{"formula": "orthorhombic Ag3Sn(100)/orthorhombic YCuS2(100)", "xc": "r2SCAN+rVV10", "remark": "this method failed a lab check: work of separation", "work of separation per unit area [J m⁻²]": 0.84}
{"formula": "N-terminated antiperovskite-type Ti3AlN(001)/Cd(0001) interface", "xc": "r2SCAN+rVV10", "interface separation energy [J m⁻²]": 1.32, "effective work of adhesion min(W_sep, 2γ_metal) [J m⁻²]": 0.92, "Young–Dupré contact angle [°]": 0, "interface distance d_int [Å]": 2.45}
{"formula": "tetragonal BiOCl(001)/cubic NbRuSb(100)", "xc": "r2SCAN+rVV10", "work of separation per unit area [J m⁻²]": 0.67, "minimum interfacial distance [Å]": 2.42, "interface dipole [eV]": 0.68}
{"formula": "hexagonal Ti2AlC(0001)/tetragonal RbAlF4(100)", "xc": "r2SCAN+rVV10", "remark": "this method failed a lab check: work of separation", "work of separation per unit area [J m⁻²]": 1.19}
{"formula": "I4/mmm MoSi2(110) on P-3m1 ZrTe2(0001)", "xc": "r2SCAN+rVV10", "work of separation per unit area [J m⁻²]": 0.900, "minimum interfacial distance [Å]": 2.76, "contact potential difference [eV]": -0.824}
{"formula": "tetragonal Mn2Au(001)/SiC(110) (F-43m)", "xc": "r2SCAN+rVV10", "remark": "this method failed a lab check: work of separation", "work of separation per unit area [J m⁻²]": 3.01}
{"formula": "cubic NiSi2(110)/orthorhombic AlGaN2(100) [wurtzite (11-20)]", "xc": "r2SCAN+rVV10", "remark": "this method failed a lab check: work of separation", "work of separation per unit area [J m⁻²]": 2.13}
{"formula": "Fm-3m Ir(100) on P63/mmc VP(10-10)", "xc": "r2SCAN+rVV10", "work of separation per unit area [J m⁻²]": 4.77, "minimum interfacial distance [Å]": 2.28, "contact potential difference [eV]": 0.809}
{"formula": "cubic PrPt2(100)/rhombohedral CdCN2(01-12)", "xc": "r2SCAN+rVV10", "remark": "this method failed a lab check: work of separation", "work of separation per unit area [J m⁻²]": 1.63}
{"formula": "tetragonal BiOI(001)/cubic GaAs(100)", "xc": "r2SCAN+rVV10", "work of separation per unit area [J m⁻²]": 0.337, "minimum interfacial distance [Å]": 3.34}
{"formula": "I4/mmm TiAl3(101) on Fm-3m Mg2Sn(110)", "xc": "r2SCAN+rVV10", "remark": "this method failed a lab check: work of separation", "work of separation per unit area [J m⁻²]": 1.88}
{"formula": "P63/mmc Ti3SiC2(0001) on Fd-3m Ge(111)", "xc": "r2SCAN+rVV10", "remark": "this method failed a lab check: work of separation", "work of separation per unit area [J m⁻²]": 3.32}
{"formula": "Fm-3m TaN(100) on P63/mmc Ti2AlC(0001)", "xc": "r2SCAN+rVV10", "work of separation per unit area [J m⁻²]": 4.58, "minimum interfacial distance [Å]": 2.01, "contact potential difference [eV]": -1.74}
{"formula": "cubic TiC(100)/hexagonal Ba4Ta2O9(0001)", "xc": "r2SCAN+rVV10", "remark": "this method failed a lab check: work of separation", "work of separation per unit area [J m⁻²]": 0.26}
{"formula": "W(110) on MoSi-ended Mo3Si(001) (A15 structure)", "xc": "r2SCAN+rVV10", "interface separation energy [J m⁻²]": 4.98, "effective work of adhesion min(W_sep, 2γ_metal) [J m⁻²]": 4.98, "Young–Dupré contact angle [°]": 74, "interface distance d_int [Å]": 2.16}
{"formula": "cubic Al(111)/trigonal BaZnO2(0001), coincidence cell 2", "xc": "r2SCAN+rVV10", "remark": "this method failed a lab check: work of separation", "work of separation per unit area [J m⁻²]": 2.06}
{"formula": "P6322 BaAl2O4(0001) on P-3m1 La2O3(0001)", "xc": "r2SCAN+rVV10", "work of separation per unit area [J m⁻²]": 1.84, "minimum interfacial distance [Å]": 1.77, "interface dipole [eV]": -0.174}
{"formula": "tetragonal AgAlS2(101)/orthorhombic CsPbBr3(010)", "xc": "r2SCAN+rVV10", "work of separation per unit area [J m⁻²]": 0.619, "minimum interfacial distance [Å]": 2.36, "interface dipole [eV]": 0.773}
{"formula": "cubic BN(100)/cubic SrTiO3(100)", "xc": "r2SCAN+rVV10", "work of separation per unit area [J m⁻²]": 3.03, "minimum interfacial distance [Å]": 1.37, "interface dipole [eV]": 0.0453}
{"formula": "Fm-3m PbS(110) on F-43m NdPdBi(110), fit 2", "xc": "r2SCAN+rVV10", "work of separation per unit area [J m⁻²]": 1.21, "minimum interfacial distance [Å]": 2.62, "interface dipole [eV]": 0.157}
{"formula": "tetragonal Ta2Si(112)/cubic Cu(111)", "xc": "r2SCAN+rVV10", "work of separation per unit area [J m⁻²]": 3.63, "minimum interfacial distance [Å]": 2.42, "contact potential difference [eV]": -0.882}
{"formula": "rock salt-type KCl(110)/Sb(0001) interface", "xc": "r2SCAN+rVV10", "remark": "this method failed a lab check: a work of adhesion's change between two substrates", "interface separation energy [J m⁻²]": 0.19, "effective work of adhesion min(W_sep, 2γ_metal) [J m⁻²]": 0.19, "Young–Dupré contact angle [°]": 112}
{"formula": "Pm-3m SrTiO3(100) on I41/amd In2S3(001)", "xc": "r2SCAN+rVV10", "work of separation per unit area [J m⁻²]": 0.987, "minimum interfacial distance [Å]": 2.23, "interface dipole [eV]": -3.34}
{"formula": "cubic NiSi2(110)/orthorhombic PtSi(100)", "xc": "r2SCAN+rVV10", "work of separation per unit area [J m⁻²]": 2.33, "minimum interfacial distance [Å]": 2.24, "contact potential difference [eV]": -0.298}
{"formula": "orthorhombic Gd3NbO7(100)/monoclinic Zn2V2O7(021)", "xc": "r2SCAN+rVV10", "work of separation per unit area [J m⁻²]": 1.39, "minimum interfacial distance [Å]": 1.77}
{"formula": "tetragonal AlGaAs2(001) [zincblende (100)]/tetragonal BiOF(001)", "xc": "r2SCAN+rVV10", "work of separation per unit area [J m⁻²]": 0.443, "minimum interfacial distance [Å]": 2.05, "interface dipole [eV]": 1.18}
{"formula": "hexagonal BN(0001)/cubic BP(111)B", "xc": "r2SCAN+rVV10", "work of separation per unit area [J m⁻²]": 0.37, "minimum interfacial distance [Å]": 2.88, "interface dipole [eV]": -0.50}
{"formula": "cubic PbTe(100)/monoclinic La2SiO5(010)", "xc": "r2SCAN+rVV10", "work of separation per unit area [J m⁻²]": 0.537, "minimum interfacial distance [Å]": 2.29, "interface dipole [eV]": 0.375}
{"formula": "Pca21 HfO2(100) on Pnna GeAsSe(001)", "xc": "r2SCAN+rVV10", "work of separation per unit area [J m⁻²]": 0.51, "minimum interfacial distance [Å]": 2.93, "interface dipole [eV]": 0.93}
{"formula": "cubic Al(110)/hexagonal Hf5Al3N(10-10)", "xc": "r2SCAN+rVV10", "work of separation per unit area [J m⁻²]": 2.81, "minimum interfacial distance [Å]": 2.61, "contact potential difference [eV]": -0.490}
{"formula": "cubic Rh(100)/cubic PrHg(100), coincidence cell 3", "xc": "r2SCAN+rVV10", "work of separation per unit area [J m⁻²]": 4.39, "minimum interfacial distance [Å]": 2.91, "contact potential difference [eV]": 1.95}
{"formula": "orthorhombic BaTiO3(100)/cubic HoNiSb(100)", "xc": "r2SCAN+rVV10", "work of separation per unit area [J m⁻²]": 1.69, "minimum interfacial distance [Å]": 1.80, "interface dipole [eV]": 0.26}